Computed values

| Compound | Symmetry | Theory | Result |
|---|---|---|---|
| trigonal KCuOsBr<sub>6</sub> | P312 | r2SCAN+rVV10 | site moments (Cu) 0.32 μB; site moments (Os) 0.94 μB; site moments (Br) 0.06 μB |
| MnAl10 | Fd-3m | r²SCAN | site moments (Mn) 2.25 μB |
| orthorhombic Zr<sub>2</sub>Co<sub>3</sub>Pt<sub>3</sub> | Pmmm | r²SCAN | site moments (Zr) -0.25 μB |
| monoclinic Tl<sub>2</sub>PaBr<sub>6</sub> | P2<sub>1</sub>/c | r2SCAN+rVV10 | site moments (Pa) 0.96 μB |
| rhombohedral CuZnF<sub>6</sub> | R-3 | r²SCAN | site moments (Cu) 0.81 μB; site moments (Zn) -0.10 μB; site moments (F) 0.04 μB |
| rhombohedral Mn<sub>3</sub>V(PO<sub>4</sub>)<sub>6</sub> | R3 | r²SCAN | site moments (V) 0.05 μB |
| tetragonal CoMnS<sub>2</sub> | P-4m2 | r2SCAN+rVV10 | site moments (Co) -2.04 μB; site moments (Mn) 3.83 μB; site moments (S) -0.04 μB |
| Na3RhPu3S8 | R-3m | r²SCAN | site moments (Rh) 0.03 μB; site moments (Pu) 4.51 μB |